DFT results

Compound	Space group	Method	Remark	Result
GdReN3	No. 194	r2SCAN	-	net moment 0.00 μB/formula unit
Mn2AlZn	No. 123	PBEsol	other calculations of this phase find no net moment	magnetic moment 5.05 μB per formula unit
HfPtCu	No. 189	r2SCAN	-	net magnetic moment 0.00 μB per formula unit
Be4AlO4N	No. 166	r2SCAN	-	net moment 0.00 μB/formula unit
NbMnAs	No. 189	HSE06	not the ground state	total magnetic moment 3.70 μB per formula unit
cubic perovskite SRO	-	PBEsol	-	total magnetic moment 1.59 μB/formula unit
Ba24Co7O36(NO4)	No. 115	r2SCAN+U	the magnetic order is undecided	total magnetic moment per formula unit 6.00 μB
pentavanadium trisilicide	No. 140	LDA	-	total spin moment 0.00 μB/formula unit
Sc5C	No. 12	r2SCAN	-	magnetic moment 0.00 μB per formula unit
Fe16InGa	No. 12	PBEsol	another spin order may be lower	total spin moment 33.99 μB per formula unit
Mo6Cr6Fe	No. 166	PBE	-	net moment per formula unit 0.00 μB
NiAl2S4	No. 12	PBEsol+SOC	-	total spin moment per formula unit 0.00 μB
NaV2O5	Pmmn	r2SCAN+D3	in its own antiferromagnetic order	net moment 0.00 μB/formula unit
MnSiGe	Fmm2	PBEsol	another spin order may be lower	total magnetic moment 0.96 μB/formula unit
SrLa4Ge3	No. 188	r2SCAN	-	total spin moment per formula unit 0.00 μB
NiFeHfO5	No. 14	r2SCAN+U	-	total magnetic moment per formula unit 0.00 μB
Ho2GaSe	No. 63	r2SCAN	4f moments left out	total magnetic moment per formula unit 0.00 μB
GdCd3	No. 194	PBEsol	other calculations of this phase find no net moment	total magnetic moment 7.26 μB per formula unit
SnRuTeO7	No. 5	r2SCAN+rVV10	-	net moment 0.00 μB/formula unit
CoWOF6	No. 8	PBE	-	total magnetic moment 0.00 μB/formula unit
Al4ZrN5	R3m	r2SCAN	-	net moment per formula unit 0.00 μB
FeNi6	No. 148	GAM	-	total magnetic moment 6.83 μB/formula unit
manganese phosphorus trisulfide	No. 12	HSEsol	not the ground state	magnetic moment 5.0 μB/formula unit
nickel polonide	No. 129	r2SCAN+rVV10	-	magnetic moment 0.00 μB per formula unit
La16FeIr7O48	No. 2	r2SCAN	the magnetic order is undecided	magnetic moment per formula unit 5.00 μB
Tl3InV2F9	C2/m	r2SCAN+U	-	magnetic moment per formula unit 0.00 μB
Mg16GdGa12	No. 217	PBE+U	another spin order may be lower	magnetic moment 7.19 μB/formula unit
K3Na3CuBr8	No. 12	r2SCAN+U+rVV10	-	net moment 0.00 μB/formula unit
Sn3Si	No. 122	r2SCAN	-	total magnetic moment per formula unit 0.00 μB
CoNi5In2	Amm2	r2SCAN	-	total spin moment 0.00 μB/formula unit
thallium(I) sulfide	No. 194	r2SCAN	-	net magnetic moment 0.00 μB/formula unit
SrIr2	No. 227	r2SCAN	-	total magnetic moment per formula unit 0.5 μB